CdK5F8 (I-4) was studied in r2SCAN meta-GGA, where its ΔEf equals -2.62 eV atom⁻¹.
TiHfCSb (P-6m2) was studied in r2SCAN meta-GGA, where its ΔEf equals -0.78 eV atom⁻¹.
SrTeO3 (P21/c) was studied in r2SCAN meta-GGA, where its ΔEf equals -2.11 eV atom⁻¹.
Within PET-MAD-S 1.6 (machine-learned potential), PbSnTl2S3 (Cm) is found to have a ΔEf of -0.54 eV atom⁻¹.